Compound & Space group & Theory & Remark & Result \\
\hline
monoclinic VHfO$_4$ & P2/c, no. 13 & r2SCAN+U & - & percent change in lattice parameter a per 1% change in volume 0.27; axial strain ε$_b$ (%) at a volume strain of 1% 0.48; relative change in cell parameter c (%) for a relative volume change of 1% 0.24 \\
trigonal Mo$_2$HfO$_8$ & P$\bar{3}$m1, no. 164 & SCAN & - & conduction-band effective mass 0.86 m₀ \\
Al0.125Ga0.875N/Al0.375Ga0.625N on AlN(0001) & - & HSE06+SOC & this method failed a lab check: barrier for holes & VBO (Al$_{0.125}$Ga$_{0.875}$N − Al$_{0.375}$Ga$_{0.625}$N) 0.237 eV \\
monoclinic LuY$_2$F$_3$Br$_6$ & C2/m, no. 12 & r2SCAN+D3(BJ) & - & formation energy per atom -3.03 eV per atom \\